DFT results

According to r2SCAN+rVV10, C14H11DyN2O11 in P-1 has a C11 of 118 GPa, a C12 of 17.1 GPa, a C13 of 25.2 GPa, a C22 of 46.8 GPa, a C23 of 16.0 GPa and a C33 of 36.4 GPa.

According to DFT (r2SCAN), AlAu$_{8}$Cu$_{2}$ in C2/m has a C46 of 12.8 GPa.

At the DFT (r2SCAN) level, Cu4Au2Al in Cmmm shows a C11 of 191 GPa, a C12 of 119 GPa, a C13 of 129 GPa, a C22 of 223 GPa, a C23 of 111 GPa and a C33 of 140 GPa.

At the DFT (r2SCAN) level, Mg3Sn in P63/mmc shows a C11 of 75.0 GPa, a C12 of 38.1 GPa, a C13 of 31.2 GPa, a C33 of 73.8 GPa and a C44 of 9.6 GPa.

According to DFT (r2SCAN), YSiBO$_{5}$ in P3$_{1}$ has a C15 of -2.4 GPa.

According to DFT (r2SCAN), Al$_{3}$Fe$_{7}$ in C2/m has a C11 of 277 GPa, a C12 of 141 GPa, a C13 of 52.9 GPa, a C22 of 174 GPa, a C23 of 127 GPa and a C33 of 269 GPa.

According to DFT (r2SCAN), Ta$_{2}$Zn$_{4}$O$_{9}$ in P$\bar{1}$ has a C45 of -5.7 GPa, a C46 of 1.7 GPa and a C56 of 14.1 GPa.

According to r2SCAN+rVV10, Mg(H$_{2}$PO$_{4}$)$_{2}$·2H$_{2}$O in P2$_{1}$/c has a C44 of 42.6 GPa, a C55 of 27.0 GPa, a C66 of 29.1 GPa, a C15 of -10.1 GPa, a C25 of -6.4 GPa and a C35 of -17.3 GPa.

According to DFT (r2SCAN), V$_{5}$Ti in P$\bar{1}$ has a C45 of -18.4 GPa, a C46 of 1.4 GPa and a C56 of 0.4 GPa.

According to DFT (r2SCAN), GaZn$_{3}$Hf$_{4}$ in Pmm2 has a C44 of 82.7 GPa, a C55 of 76.1 GPa and a C66 of 121 GPa.

According to r2SCAN+rVV10, GaLaSrS4 in No. 11 (remark: elastically unstable) has a C46 of -5.9 GPa.

At the DFT (r2SCAN) level, Co2NiPd6 in Fmmm shows a C44 of 91.5 GPa, a C55 of 96.7 GPa and a C66 of 93.5 GPa.